Computed values

Sc6Ge2SbTe3 in C2/m by r²SCAN -> C11 145 GPa, C12 29.1 GPa, C13 33.7 GPa, C22 130 GPa, C23 55.5 GPa, C33 123 GPa
MgRhTeO6 in P-31c by r²SCAN -> C11 295 GPa, C12 141 GPa, C13 74.2 GPa, C33 154 GPa, C44 61.9 GPa, C15 -7.5 GPa
copper manganese chromium selenide CuMnCrSe4 in Imma by r²SCAN -> C11 118 GPa, C12 51.0 GPa, C13 57.9 GPa, C22 119 GPa, C23 57.7 GPa, C33 110 GPa
vanadium sulfide V3S5 in P1 by r²SCAN -> C24 12.3 GPa, C25 0.5 GPa, C26 -1.7 GPa, C34 27.2 GPa, C35 4.9 GPa, C36 0.7 GPa
nickel iron rhodium oxide Ni2FeRhO6 in R3 by r2SCAN+U -> C11 321 GPa, C12 153 GPa, C13 144 GPa, C33 292 GPa, C44 89.9 GPa, C14 4.1 GPa
Tl4UO2(CO3)3 in C2/c by r²SCAN -> C11 30.2 GPa, C12 22.2 GPa, C13 20.1 GPa, C22 50.8 GPa, C23 23.2 GPa, C33 40.0 GPa
Sc4GaAsSe2 in P2/m by r²SCAN -> C44 66.6 GPa, C55 62.2 GPa, C66 47.5 GPa, C15 -12.5 GPa, C25 20.2 GPa, C35 1.4 GPa
ZrRh4Zn2Ga in P4/mmm by r²SCAN -> C11 305 GPa, C12 121 GPa, C13 164 GPa, C33 276 GPa, C44 95.5 GPa, C66 85.4 GPa
ordered Ba0.75Sr0.25In in P4/mmm by r²SCAN -> C11 39.6 GPa, C12 15.2 GPa, C13 16.6 GPa, C33 40.8 GPa, C44 22.5 GPa, C66 23.7 GPa
barium scandium aluminum sulfide Ba2ScAlS5 in Cmc2_1 by r2SCAN+rVV10 -> C11 108 GPa, C12 30.2 GPa, C13 35.1 GPa, C22 65.9 GPa, C23 40.1 GPa, C33 69.3 GPa
AgInTe2 in P-4m2 by r2SCAN+rVV10 -> C11 67.9 GPa, C12 27.5 GPa, C13 39.4 GPa, C33 56.8 GPa, C44 18.6 GPa, C66 7.4 GPa
Sc-Ru-Cu compound Sc4Ru2Cu in R-3m by r²SCAN -> C11 150 GPa, C12 83.6 GPa, C13 91.8 GPa, C33 136 GPa, C44 43.4 GPa, C14 12.7 GPa